With r²SCAN+rVV10 with HSE06 band edges, we obtain for a PtS$_{2}$/ZrS$_{2}$ heterobilayer (remark: this method failed a lab check: barrier for holes) a hole barrier from ZrS$_{2}$ into PtS$_{2}$ of -0.071 eV.

With r²SCAN+rVV10 with HSE06 band edges, we obtain for a SbI$_{3}$/MoTe$_{2}$ heterobilayer (remark: this method failed a lab check: barrier for holes) a hole barrier from MoTe$_{2}$ into SbI$_{3}$ of 1.356 eV.